Calculated properties

r2SCAN gives PuRh3B2 [#191] a largest on-site spin moment (sphere-integrated) of 4.98 Bohr magnetons. r2SCAN+U gives SrFe(AsO4)2 [C2/m] a largest on-site spin moment (sphere-integrated) of 3.38 Bohr magnetons. r2SCAN gives Sc3CrPd12 [P4/mmm] a largest on-site spin moment (sphere-integrated) of 3.47 Bohr magnetons. r2SCAN predicts that CoRhZnGe [#216] has a largest on-site spin moment (sphere-integrated) of 1.27 Bohr magnetons. r2SCAN predicts that CrMnB [#12] has a largest on-site spin moment (sphere-integrated) of 2.04 Bohr magnetons. r2SCAN gives CaIrSiO6 [#163] a largest on-site spin moment (sphere-integrated) of 1.07 Bohr magnetons. r2SCAN+rVV10 gives InUBr6 [#12] a largest on-site spin moment (sphere-integrated) of 1.29 Bohr magnetons. r2SCAN predicts that Mn4Rh5Zn [#123] has a largest on-site spin moment (sphere-integrated) of 3.73 Bohr magnetons. r2SCAN+U gives Ca2CoWO6 [R3] a largest on-site spin moment (sphere-integrated) of 2.60 Bohr magnetons. r2SCAN gives Cr8Mn [#139] a largest on-site spin moment (sphere-integrated) of 3.43 Bohr magnetons. r2SCAN gives Ti2V2Zn [I4/mmm] a largest on-site spin moment (sphere-integrated) of 1.12 Bohr magnetons. r2SCAN+U gives MnGeO4 [Cmmm] a largest on-site spin moment (sphere-integrated) of 2.57 Bohr magnetons. r2SCAN+U gives CaMoSbO6 [#15] a largest on-site spin moment (sphere-integrated) of 0.53 Bohr magnetons. r2SCAN+rVV10 gives RbCeTeSe [R3m] a largest on-site spin moment (sphere-integrated) of 1.03 Bohr magnetons. r2SCAN+U gives CoGaCrO4 [#91] a largest on-site spin moment (sphere-integrated) of 2.60 Bohr magnetons, a mean spin-splitting energy over the uppermost 1 eV of the occupied bands of 0.053 eV, an avg. spin splitting (CBM to CBM + 1 eV) of 0.049 eV and a total energy of the lowest non-AM ordering minus that of the lowest AM ordering of 3.3 meV per magnetic atom. r2SCAN predicts that Zr6Fe2In [#71] has a largest on-site spin moment (sphere-integrated) of 2.07 Bohr magnetons. r2SCAN predicts that BaF3 [#166] has a largest on-site spin moment (sphere-integrated) of 0.60 Bohr magnetons. r2SCAN predicts that MnNi6Ga5 [#65] has a largest on-site spin moment (sphere-integrated) of 3.75 Bohr magnetons. r2SCAN+rVV10 gives Ag2MnSnTe4 [Pmn21] a largest on-site spin moment (sphere-integrated) of 4.33 Bohr magnetons and a total energy of the lowest non-AM ordering minus that of the lowest AM ordering of -5.9 meV per magnetic atom. r2SCAN gives La2FeAuN [P4/mmm] a largest on-site spin moment (sphere-integrated) of 2.23 Bohr magnetons. r2SCAN+U gives MgMnO2 [#166] a largest on-site spin moment (sphere-integrated) of 4.24 Bohr magnetons. r2SCAN predicts that CeMgGa [#189] has a largest on-site spin moment (sphere-integrated) of 1.04 Bohr magnetons. r2SCAN+U+rVV10 predicts that Tl3CoCl5 [#140] has a largest on-site spin moment (sphere-integrated) of 2.57 Bohr magnetons. r2SCAN+rVV10 predicts that Ra2CuUS5 [Cmc21] has a largest on-site spin moment (sphere-integrated) of 1.24 Bohr magnetons and a total energy of the lowest non-AM ordering minus that of the lowest AM ordering of -4.3 meV per magnetic atom. r2SCAN+U predicts that Na2VF5 [#15] has a largest on-site spin moment (sphere-integrated) of 1.52 Bohr magnetons, a mean spin-splitting energy over the uppermost 1 eV of the occupied bands of 0.007 eV, an avg. spin splitting (CBM to CBM + 1 eV) of 0.008 eV and a total energy of the lowest non-AM ordering minus that of the lowest AM ordering of 0.0 meV per magnetic atom. r2SCAN+U gives Na4Cu3FeO8 [#166] a largest on-site spin moment (sphere-integrated) of 4.01 Bohr magnetons. r2SCAN+rVV10 predicts that Li3CmTe3 [#148] has a largest on-site spin moment (sphere-integrated) of 6.83 Bohr magnetons. r2SCAN+rVV10 gives Fe4TeSe3 [Amm2] a largest on-site spin moment (sphere-integrated) of 3.05 Bohr magnetons. r2SCAN predicts that Ti4CrZn3 [P4/mmm] has a largest on-site spin moment (sphere-integrated) of 1.55 Bohr magnetons. r2SCAN gives Ta6FeAl [#200] a largest on-site spin moment (sphere-integrated) of 2.23 Bohr magnetons. r2SCAN gives TlFe2Se2 [Cmcm] a largest on-site spin moment (sphere-integrated) of 3.04 Bohr magnetons. r2SCAN gives Zr6Fe2Ir [Immm] a largest on-site spin moment (sphere-integrated) of 1.47 Bohr magnetons.